{"formula": "orthorhombic cadmium metavanadate", "sg": "#38", "xc": "PBEsol", "volume of the conventional unit cell (Z = 2) [Å³]": 307.0}
{"formula": "rhombohedral CaGa2Sb2", "sg": "#166", "xc": "r2SCAN+rVV10", "unit cell volume (hexagonal axes) [Å³]": 412.5, "number of atoms in the cell": 15}
{"formula": "tetragonal RuIn2", "sg": "#123", "xc": "rSCAN", "unit-cell volume (Z = 1) [Å³]": 63.38}
{"formula": "monoclinic dithulium trisulfide", "sg": "#12", "xc": "r²SCAN", "unit-cell volume [Å³]": 488.8, "number of atoms in the cell": 20}
{"formula": "Sc3Ga4", "sg": "Immm", "xc": "r²SCAN", "unit cell volume [Å³]": 261.1, "number of formula units Z": 2, "volume per atom [Å³]": 18.65}
{"formula": "orthorhombic Al3BAs3Sb", "sg": "#38", "xc": "HSE06", "unit cell volume [Å³]": 348.2, "number of atoms in the cell": 16, "volume per atom [Å³]": 21.76}
{"formula": "trigonal GeSi2H", "sg": "#164", "xc": "HSE06", "unit-cell volume (8 atoms) [Å³]": 163.3}
{"formula": "alabandite (manganous sulfide)", "xc": "PBE", "remark": "not the ground state", "conventional cell volume (8 atoms) [Å³]": 131.8, "volume per atom [Å³]": 16.47}